A (110) slab of FePt2Zn intermetallic [#123] (7.8 Å thin film) was studied in HSE06 (remark: doubtful), where its spin polarization near the Fermi level equals -43.77 %.
Within HSE06, the neutral oxygen vacancy (VO) (next to 2 Ni and 1 Te) in Ag3Ni3TeO8 [#12] (supercell size: 30 atoms) (remark: doubtful: the average over energy may be far from the value at the Fermi level itself, and can even change the other way) is found to have a spin polarization near the Fermi level of 93.35 %.
Within r²SCAN+rVV10, a ruthenium-for-iron substitution (RuFe) (site 1 of 4) in Mn3Fe4 intermetallic [#160] (25% Ru substitution) (remark: not the ground state) is found to have a spin polarization near the Fermi level of -24.54 %, a net μ_spin per cell of 19.15 μ_B and a largest local magnetic moment (spin contribution) of 3.597 μ_B.
Within HSE06, CoAg3 [Pm-3m] (remark: doubtful) is found to have a spin polarization near the Fermi level of 3.58 %.
Pt2Rh3Au4 intermetallic [#42] was studied in LDA, where its spin polarization near the Fermi level equals -7.78 % and its largest local magnetic moment (spin contribution) equals 0.427 μ_B.